The (101) facet of RbGdTe₄ [#125] (top layer Te, then Te, from the bulk band edges) was studied in HSE06 hybrid DFT, where its surface ionization energy equals 4.30 eV.
Within r2SCAN+rVV10, the (201̄) facet of Sc₂GeTe₄ [#12] (top layer Te, then Sc, from the bulk band edges) is found to have a surface ionization energy of 4.94 eV.
The (001) facet of Gd₂SCl₄ [#15] (film thickness 6.8 Å) was studied in DFT (PBEsol), where its surface ionization energy equals 5.57 eV.
Within HSE06 hybrid DFT, the (101̄0) facet of LiPdGaF₆ [#163] (top layer half a layer of Pd₂F₄, then LiGaF₄, from the bulk band edges) is found to have a surface ionization energy of 9.05 eV.
Within r2SCAN+rVV10, the (101̄0) facet of Ca₃BiN [#194] is found to have a surface ionization energy of 3.74 eV.
Within HSE06 hybrid DFT, the (110) facet of ordered Mg₀.₂₅Cd₀.₇₅Se [#215] (top layer Cd₂Se₂, then MgCdSe₂, from the bulk band edges) is found to have a surface ionization energy of 6.53 eV.
Within HSE06 hybrid DFT, the (211) facet of La₂MoO₅ [#87] (top layer 4 O, then MoO, from the bulk band edges) is found to have a surface ionization energy of 5.22 eV.
Within r2SCAN meta-GGA, the (100) facet of tetragonal Mg₂TiO₄ (top layer Mg₃TiO₄, then 2 O and 2 Mg, from the bulk band edges) is found to have a surface ionization energy of 7.17 eV.
Within r2SCAN meta-GGA, the (11-20) surface of Sr4PdO6 [R-3c] (ending in 2 Sr over 2 O, from the bulk band edges) is found to have a surface ionization energy of 3.63 eV.
Within DFT (PBEsol), the (112̄0) facet of InSnBr₃ [#161] (film thickness 4.0 Å) is found to have a surface ionization energy of 5.75 eV.
Within HSE06 hybrid DFT, the (110) facet of La₃CoO₆ [#36] (top layer O, then La, O and Co, from the bulk band edges) is found to have a surface ionization energy of 5.20 eV.
The (210) facet of SrGaAlTe₄ [#125] (top layer Te, then Te, Te, SrGaAl and Te, from the bulk band edges) was studied in HSE06 hybrid DFT, where its surface ionization energy equals 5.81 eV.
The (10-11) surface of GaAlO3 [R32] (ending in O over Al, from the bulk band edges) was studied in r2SCAN meta-GGA, where its surface ionization energy equals 8.42 eV.
In the lab, Cu2O (Pn-3m) shows a surface ionisation energy of 5.4 eV. The (101) surface of Cu2O [P43212] (7.0 Å film) was studied in DFT (PBEsol) (remark: doubtful: the cells may differ in a second way, such as a distortion that only some of them made, so their differences needn't come from the stated change), where its surface ionization energy equals 5.07 eV.
The (11-20) surface of NaBC [P63/mmc] (7.0 Å film) was studied in DFT (PBEsol), where its surface ionization energy equals 3.08 eV.
Within r2SCAN meta-GGA, the (010) facet of ordered Mg₀.₅Cd₀.₂₅Zn₀.₂₅S [#8] (film thickness 6.0 Å) is found to have a surface ionization energy of 6.42 eV.
Within HSE06 hybrid DFT, the (11-20) surface of Gd3ScO6 [R-3] (ending in half a plane of Gd over O, from the bulk band edges) is found to have a surface ionization energy of 4.24 eV.
The (100) facet of Bi₂S₆O₂₁ [#2] (top layer 2 O (out of SO₂), then O (out of SO), O, S (out of SO), S (out of SO₂) and 2 O, from the bulk band edges) was studied in HSE06 hybrid DFT, where its surface ionization energy equals 9.64 eV.
The (100) facet of PbTi₂O₅ [#59] (film thickness 5.6 Å) was studied in HSE12s, where its surface ionization energy equals 6.13 eV.
The (120) facet of CdGeO₃ perovskite [#62] was studied in r2SCAN meta-GGA, where its surface ionization energy equals 6.98 eV.
Within r2SCAN+rVV10, the (201) surface of SeI3 [C2/m] is found to have a surface ionization energy of 6.03 eV.
The (011̄2) facet of Y₂(CN₂)₃ [#167] (top layer N, then C, from the bulk band edges) was studied in HSE06 hybrid DFT, where its surface ionization energy equals 7.09 eV.
Within HSE06 hybrid DFT, the (110) facet of LaB₃O₆ [#15] (top layer O, then O and B, from the bulk band edges) is found to have a surface ionization energy of 8.53 eV.
Within r2SCAN meta-GGA, a Na atom occupying a Ca lattice site (NaCa) in a sheet of CaTlBr₃ (1 of 6 replaced) (remark: doubtful) is found to have an ionization energy of 6.39 eV.
Within DFT-LDA, the (100) facet of Mg₂ZnS₂Se [#36] (film thickness 11.9 Å) is found to have a surface ionization energy of 6.14 eV.
The (001) facet of PbSe [#63] (top layer half a layer of PbSe, then PbSe, from the bulk band edges) was studied in HSE06 hybrid DFT, where its surface ionization energy equals 5.04 eV.
Within HSE06 hybrid DFT, the (0001) facet of Bi₄SnS₇ [#164] (top layer S, then Bi, S and Bi, from the bulk band edges) is found to have a surface ionization energy of 6.32 eV.
The (001) facet of Bi₂ZnF₁₂ [#2] (top layer F, then F and F, from the bulk band edges) was studied in HSE06 hybrid DFT, where its surface ionization energy equals 12.17 eV.
Within r2SCAN+SOC, the (110) facet of Cs₂TlMnCl₆ [#225] (film thickness 7.5 Å) is found to have a surface ionization energy of 6.04 eV.
The (10-11) surface of SrMn(SO4)2 [R-3] (ending in O over half a plane of Mn and O, from the bulk band edges) was studied in r2SCAN+U, where its surface ionization energy equals 7.19 eV.
The (100) facet of BiMnVO₅ [#2] (top layer BiO, then O, from the bulk band edges) was studied in HSE06 hybrid DFT, where its surface ionization energy equals 5.59 eV.
Within r2SCAN+rVV10, the (001) facet of GaSbTe [#62] is found to have a surface ionization energy of 5.42 eV.